DFT results

Fe3 In4 Ru1 Sc4 in Imm2
functional: r²SCAN
remark: doubtful: the cell isn't fully relaxed
cell volume V: 441.8 Å³
number of formula units Z: 2
volume per atom: 18.41 Å³

La1 Zn2 in Imma
functional: r²SCAN
cell volume V: 265.4 Å³
number of atoms in the cell: 12
volume per atom: 22.11 Å³

Fe8 In1 in I4/mmm
functional: GGA-PBEsol
cell volume V: 215.5 Å³
number of atoms in the cell: 18

Cu2BeSnS4 in I-42m
functional: r2SCAN+rVV10
cell volume V: 289.8 Å³
number of formula units Z: 2
volume per atom: 18.11 Å³

nitrogen trifluoride in I-43m
functional: rev-vdW-DF2
cell volume V: 517.8 Å³
number of formula units Z: 8

Ag1 Au1 Ca1 Ga1 Mg1 in C222₁
functional: PET-OMAD-S (machine-learned potential)
cell volume V (20 atoms): 418.0 Å³

As3 La6 P1 Se2 in C2/m
functional: r²SCAN
cell volume V: 696.6 Å³
number of formula units Z: 2

Bi2 Ce1 O4 Se1 in P4/mmm
functional: r2SCAN+rVV10
cell volume V: 132.0 Å³
number of atoms in the cell: 8

spinel cadmium aluminate
functional: r2SCAN+rVV10
cell volume V (Z = 8): 583.5 Å³

Cd5 S4 Te1 in R3m
functional: GGA-PBEsol
cell volume V (hexagonal axes): 795.3 Å³
number of atoms in the cell: 30
volume per atom: 26.51 Å³

Br4 Ra1 Rb2 in I-42d
functional: r2SCAN+rVV10
cell volume V (Z = 4): 1014 Å³

Ga4 Hg1 Sb4 Te1 in R3m
functional: HSE06
cell volume V (hexagonal axes, Z = 3): 902.7 Å³
volume per atom: 30.09 Å³